| crystal | symmetry | functional | result |
|---|---|---|---|
| hexagonal Sb2Te | P-3m1 | BEEF-vdW | unit cell volume (9 atoms) 307.9 Å³ |
| CoNi<sub>4</sub> | Immm, No. 71 | MACE-MPA-0 (machine-learned potential) | unit cell volume 109.4 Å³; number of atoms in the cell 10 |
| Lu<sub>2</sub>AsPO<sub>8</sub> | I-4m2, No. 119 | DFT (r2SCAN) | conventional cell volume (Z = 2) 290.6 Å³; volume per atom 12.11 Å³ |
| Al<sub>3</sub>PSb<sub>2</sub> | P3m1, No. 156 | DFT (r2SCAN) | unit cell volume (6 atoms) 158.0 Å³ |
| CaAu<sub>2</sub>Ag<sub>2</sub> | I4/mmm, No. 139 | DFT (PBEsol) | unit-cell volume (10 atoms) 206.5 Å³ |
| AlGa | P-6m2, No. 187 | WC | cell volume 34.44 Å³; number of formula units Z 1 |
| RuCo<sub>7</sub> | Amm2, No. 38 | SevenNet-l3i5 (machine-learned potential) | cell volume V 182.3 Å³; number of atoms in the cell 16 |
| Sr2SiS4 | Ama2 | PET-OMAD-S (machine-learned potential) | volume of the unit cell 683.7 Å³; number of atoms in the cell 28 |
| Ba<sub>2</sub>SrIn | P4/mmm, No. 123 | DFT (r2SCAN) | unit cell volume 201.9 Å³; number of formula units Z 1; volume per atom 50.47 Å³ |
| Cs<sub>4</sub>AuAgAs<sub>2</sub> | C2/m, No. 12 | DFT (r2SCAN) | unit cell volume 588.7 Å³; number of atoms in the cell 16 |
| MgHgSeTe | R3m, No. 160 | DFT (PBEsol) | volume of the conventional unit cell (hexagonal axes, 12 atoms) 365.6 Å³ |
| ZrTaSTe<sub>3</sub> | P3m1, No. 156 | rVV10 | volume of the unit cell (6 atoms) 164.3 Å³ |
| Rb4K2Xe3Te3 | I4/mmm | DFT (r2SCAN) | volume of the conventional unit cell (Z = 2) 1022 Å³; volume per atom 42.58 Å³ |
| ZnGaAlSe<sub>3</sub>Te | P1, No. 1 | DFT (PBEsol) | cell volume (Z = 1) 176.1 Å³; volume per atom 25.16 Å³ |
| ScNiB2 | Pnma | DFT (r2SCAN) | cell volume V (16 atoms) 164.3 Å³ |
| Sc<sub>4</sub>RhCo<sub>2</sub>Zn | R-3m, No. 166 | DFT (PBEsol) | unit-cell volume (hexagonal axes, 24 atoms) 378.5 Å³ |